Crystal, Space group, Functional, Remark, Result
CoAcO3, No. 221, r²SCAN, -, net moment per formula unit 2.0 μB
Fe5BPb2, No. 140, PBEsol, doubtful: it relaxed to a cell whose proportions differ from the given one's by over 8%; another spin order may be lower, net magnetic moment 10.60 μB per formula unit
cubic perovskite VPbO3, -, mBEEF, -, magnetic moment 1.0 μB per formula unit
calcium heptafluorotantalate, No. 44, HSE06, -, net moment per formula unit 0.00 μB
trinickel carbide, No. 167, PBEsol, -, net moment per formula unit 0.00 μB
Tl2Ta2O7, Imma, r²SCAN, -, magnetic moment 0.00 μB/formula unit
Al2GaFe3, No. 123, PBEsol, doubtful; other calculations of this phase find no net moment, total magnetic moment 2.03 μB/formula unit
VPd15Sn4, P4/mmm, r²SCAN, -, magnetic moment 0.00 μB/formula unit
RhSi4O10, No. 130, r2SCAN+D3(BJ), another spin order may be lower, net magnetic moment 3.0 μB/formula unit
Fr2IBr5, No. 12, r2SCAN+rVV10, -, magnetic moment 0.00 μB per formula unit
FeLa2Te4, No. 11, r²SCAN, the magnetic order is undecided, total magnetic moment 2.92 μB per formula unit
AlInMgO4, No. 12, r²SCAN, -, total magnetic moment 0.00 μB per formula unit
ZrSr2O4, No. 61, r²SCAN, -, net magnetic moment 0.00 μB per formula unit
In5FeY3, No. 189, HSE06, not the ground state, total magnetic moment per formula unit 3.18 Bohr magnetons
Y2Fe17, R-3m, r²SCAN, -, total spin moment 41.15 μB per formula unit
CoBC, P-6m2, PBEsol, another spin order may be lower, total magnetic moment per formula unit 1.61 Bohr magnetons
disodium selenide, No. 194, HSE06+D3, -, magnetic moment 0.00 μB per formula unit
Ga5CoHo, No. 123, PBE, 4f moments left out, total magnetic moment 0.00 μB per formula unit
GaFe4, No. 87, r²SCAN, -, total magnetic moment 10.4 μB per formula unit
Zn5Lu3K2Ge5, No. 156, r²SCAN, -, total magnetic moment per formula unit 0.00 μB
ZnBa2N2, No. 139, r²SCAN, -, total magnetic moment 0.00 μB per formula unit
Mn8FeH, I4/mmm, r²SCAN, -, total magnetic moment per formula unit 0.00 Bohr magnetons
ThBiTe, No. 129, r2SCAN+rVV10, -, magnetic moment 0.00 μB/formula unit
SrGeTeO6, No. 149, r²SCAN, -, total magnetic moment 0.00 μB/formula unit